Computed values

Task: estimate the r2SCAN result for AlNbHf (space group Imma, No. 74).
Answer: mean Bader basin volume V_Bader of Hf 17.6 Å³, mean Bader basin volume V_Bader of Nb 21.4 Å³ and mean Bader basin volume V_Bader of Al 17.5 Å³